Computed values

We ran r2SCAN with HSE06 band edges on S vacancy in Cu2Al2TeS3 in C2 (site 4c at 0.25 0.28 0.74, in the growth that favours it most) (remark: further charges may be stable) and found that its formation energy for EF in the middle of the band gap is 2.03 eV.
We ran r2SCAN with HSE06 band edges on F_O in La2YRhO6 in P21/c (Wyckoff position 4e (0.15, 0.04, 0.26), at the chemical potential limit most favorable to the defect) and found that its formation energy for EF in the middle of the band gap is 1.82 eV.
When V_N in Al5C3N in P63mc (growth conditions giving the lowest defect formation energy) is calculated with r2SCAN with HSE06 band edges (remark: further charges may be stable), the formation energy for EF in the middle of the band gap is 1.24 eV.
We ran r2SCAN with HSE06 band edges on C on As's site in BeZnSn2As4 in I-4 (in the growth that favours it most) and found that its formation energy for EF in the middle of the band gap is 2.38 eV.
When V_La in Ba2LaTaO6 in P21/c (growth conditions giving the lowest defect formation energy) is calculated with r2SCAN with HSE06 band edges (remark: further charges may be stable), the formation energy for EF in the middle of the band gap is 0.16 eV.
We ran r2SCAN with HSE06 band edges on interstitial H in Ba(N3)2 in P21/m (in the growth that favours it most) and found that its formation energy for EF in the middle of the band gap is 1.62 eV.
When Tm_i in TmAgSe2 in P212121 (growth conditions giving the lowest defect formation energy) is calculated with r2SCAN with HSE06 band edges (remark: From another starting structure this defect rearranged the whole cell, so a lower form exists, its energies are upper limits, and its levels may be wrong), the formation energy for EF in the middle of the band gap is 3.42 eV.
We ran r2SCAN with HSE06 band edges on Mg_Al in ordered Ga0.25Al1.75O3 in R-3 (18f site at (0.0, 0.5, 0.15), most favorable growth conditions for the defect) (remark: further charges may be stable) and found that its formation energy for EF in the middle of the band gap is -0.01 eV.